Computed values

1. TeF₄ (P2₁2₁2₁): GW (G0W0@r2SCAN) theoretical VBM–CBM gap 7.6 eV
2. Sb₂S₃ (P-1), substitutional Sn impurity at the Sb site (Sn_Sb), site 2i at 0.39 0.37 0.83, in the growth that favours it most: r2SCAN+rVV10 with HSE06 band edges formation energy with the Fermi level at midgap 0.80 eV
3. Nd2Te3 (Pnma), (101) surface, ending in Te over Te and NdTe, from the bulk band edges: HSE06 hybrid DFT (remark: 4f levels left out) E_vac − E_VBM 5.5 eV
4. Sr3La2UAs6 (C2/m): HSE06 hybrid DFT theoretical VBM–CBM gap 1.2 eV
5. zirconium aluminum nitride Zr₄AlN₂ (Cmcm): r2SCAN meta-GGA absolute value of the nuclear quadrupole coupling constant of nitrogen 0.506 MHz, max. NQR freq. (N) 0.482 MHz
6. Ni₂Si(001) on Sn(100): r2SCAN+rVV10 ideal work of separation (W_sep) 2.29 J/m², shortest interfacial contact distance 2.56 Å, ΔΦ (Ni₂Si relative to Sn) 0.62 eV
7. BN (F-43m), Be on B's site next to Si on B's site: HSE06 hybrid DFT (remark: shallow levels aren't counted) lowest-energy charge state throughout the bandgap 0 e
8. intermetallic Ca₄PdPt (P4/mmm): r2SCAN meta-GGA heat of formation -0.6 eV atom⁻¹
9. lanthanum niobium oxide LaNb₄O₆ (P4/mmm): r2SCAN meta-GGA density of states at the Fermi energy 0.38 per eV per atom
10. intermetallic Y₃Al₂Sn₄ (C2/m): r2SCAN meta-GGA bulk modulus B_0 60 GPa
11. K3AuI (P21/m): r2SCAN+rVV10 bandgap calculated with spin–orbit coupling (SOC) 0.00 eV
12. scandium hafnium nitride ScHf₆N₈ (Fm-3m), neutral N-site vacancy (V_N) (5-fold site), 60-atom cell, from the pure elements: OFR2 (remark: doubtful: it includes the strain energy of another functional's geometry) energy of formation 3.7 eV